{"compound": "FeIr2Ge", "space_group": "Fm-3m, #225", "method": "r²SCAN", "remark": "doubtful", "unit cell volume (Z = 4) [Å³]": 222.5}
{"compound": "CaAuAgGe2", "space_group": "F222, #22", "method": "PBEsol", "unit cell volume (20 atoms) [Å³]": 397.9, "volume per atom [Å³]": 19.90}